crystal	symmetry	theory	Reuss bulk modulus at 300 K by PBEsol [GPa]
Zr3Nb2Si3N	P63/mcm, No. 193	PBEsol, Reuss's bound at 300 K	184
Pr2MgGe2	P4/mbm, No. 127	PBEsol, Reuss's bound at 300 K	67.2
Tb2CdTl3	P3m1, No. 156	PBEsol, Reuss's bound at 300 K	55.5
Sr4Bi3	I-43d, No. 220	PBEsol, Reuss's bound at 300 K	29.6